DFT results

We ran r2SCAN on CuGa3As2Te2 (space group #115) and found that its Cu rms vibrational amplitude per axis at 0 K is 5.0 pm, its Cu rms vibrational amplitude per axis at 300 K is 11.9 pm, its Ga rms vibrational amplitude per axis at 0 K is 4.4 pm, its Ga rms vibrational amplitude per axis at 300 K is 9.6 pm, its As rms vibrational amplitude per axis at 0 K is 4.1 pm and its As rms vibrational amplitude per axis at 300 K is 8.8 pm.
When cubic BAs (space group #216) is calculated with r2SCAN, the B rms vibrational amplitude per axis at 0 K is 5.3 pm, the B rms vibrational amplitude per axis at 300 K is 6.5 pm, the As rms vibrational amplitude per axis at 0 K is 3.3 pm and the As rms vibrational amplitude per axis at 300 K is 5.4 pm.